First-principles data

[r2SCAN meta-GGA] BeAl2O4 (P-3m1): conventional cell volume (14 atoms) = 114.5 Å³, volume per atom = 8.180 Å³
[rev-vdW-DF2] trigonal Zr3SSe5 (P31m, No. 157): volume of the unit cell = 224.9 Å³, number of formula units Z = 1, volume per atom = 24.99 Å³
[DFT-LDA] orthorhombic SrAl2HfO6 (Imm2, No. 44): unit cell volume (Z = 2) = 198.9 Å³
[vdW-DF-cx] cubic NbRu2Cu (Fm-3m, No. 225): unit-cell volume = 225.8 Å³, number of formula units Z = 4
[DFT (PBE)] Ti4GaAl3 (Pmmm): unit cell volume (8 atoms) = 128.8 Å³
[DFT-LDA] tetragonal W3Si4 (I4/mmm, No. 139): conventional cell volume (14 atoms) = 189.4 Å³
[MS2] ThCr2Si2-type LaPd2As2: unit-cell volume (Z = 2) = 190.3 Å³
[r2SCAN+rVV10] monoclinic C12H12AgNO3S (P2_1, No. 4): cell volume = 583.2 Å³, number of atoms in the cell = 60
[r2SCAN+rVV10] monoclinic Al4HfZrN4 (P2/m, No. 10): unit cell volume = 114.2 Å³, number of atoms in the cell = 10
[SG4] monoclinic Mg2Pt2Ga (C2/m, No. 12): conventional cell volume = 171.4 Å³, number of formula units Z = 2, volume per atom = 17.14 Å³
[r2SCAN meta-GGA] K2Os2O9 (C2/c): unit cell volume = 920.9 Å³, number of atoms in the cell = 52
[r2SCAN meta-GGA] cubic TaIrCu4 (F-43m, No. 216): unit-cell volume (24 atoms) = 301.2 Å³